Formula, Symmetry, Functional, Nearest neighbours (V–N) [Å], Nearest neighbours (Ga–N) [Å], Nearest neighbours (Mg–N) [Å]
orthorhombic VGaMg₂N₄, Pmn2₁, r2SCAN, 1.78, 1.93, 2.05